When CaMg4Pd15 intermetallic (P4/mmm, No. 123) is calculated with DFT (r2SCAN), the wavelength (dip in reflectance) is 620 nm and the reflectance (dip in reflectance) is 55 %.
We ran DFT (r2SCAN) on ScZrPd2 (Cmcm) and found that its wavelength (dip in reflectance) is 390 nm and its reflectance (dip in reflectance) is 33 %.
We ran DFT (r2SCAN) on vanadium zinc carbide (V2ZnC) (P63/mmc, No. 194) and found that its wavelength (dip in reflectance) is 460 nm and its reflectance (dip in reflectance) is 47 %.
When Pt2SbS4 (I41/a, No. 88) is calculated with DFT (r2SCAN), the wavelength (dip in reflectance) is 740 nm and the reflectance (dip in reflectance) is 34 %.